{"formula": "Ce4ThO10", "sg": "I4/m, no. 87", "xc": "r2SCAN", "elastic constant (C11) [GPa]": 338, "elastic constant (C12) [GPa]": 131, "elastic constant (C13) [GPa]": 107, "elastic constant (C33) [GPa]": 363, "elastic constant (C44) [GPa]": 57.0, "elastic constant (C66) [GPa]": 83.1}
{"formula": "BiInTe3", "sg": "P21/m", "xc": "r²SCAN+rVV10", "remark": "elastically unstable", "elastic constant (C11) [GPa]": 38.8, "elastic constant (C12) [GPa]": 7.6, "elastic constant (C13) [GPa]": 4.9, "elastic constant (C22) [GPa]": 44.6, "elastic constant (C23) [GPa]": 10.2, "elastic constant (C33) [GPa]": 34.7}
{"formula": "Mg2CuAu4In", "sg": "R-3m, no. 166", "xc": "r2SCAN", "elastic constant (C11) [GPa]": 169, "elastic constant (C12) [GPa]": 87.9, "elastic constant (C13) [GPa]": 74.3, "elastic constant (C33) [GPa]": 156, "elastic constant (C44) [GPa]": 17.3, "elastic constant (C14) [GPa]": -24.1}
{"formula": "lithium pyrophosphate", "sg": "P-1, no. 2", "xc": "r2SCAN", "elastic constant (C45) [GPa]": 1.0, "elastic constant (C46) [GPa]": -1.0, "elastic constant (C56) [GPa]": -10.9}